First-principles data

crystal  space group  system  functional  lattice thermal conductivity κ$_{L}$ in the a direction [W/m·K]  b-axis lattice thermal conductivity [W/m·K]  c-axis lattice thermal conductivity [W/m·K]
Cd1 Ga1 Sb1 Se1  R3m, rhombohedral  at 600 K  r²SCAN+rVV10  3.9  3.9  3.4
Gd2MoO6  C2/c  at 600 K  DFT-r2SCAN  1.6  1.5  1.9